| crystal | space group | case | theory | surface energy [J/m2] |
|---|---|---|---|---|
| L12 MnZn₃(110) surface | #221 | terminated by half a layer of Zn, with MnZn beneath | r2SCAN meta-GGA | 1.29 |